DFT results

cesium hexachloropalladate (Fm-3m) / r²SCAN+rVV10 / energy above hull: 0.0 meV/atom / cohesive energy: 3.07 eV/atom / density: 3.75 g/cm³
CrGa5Ti6 (Immm) / DFT (r2SCAN) / site moments (Cr): -2.78 μB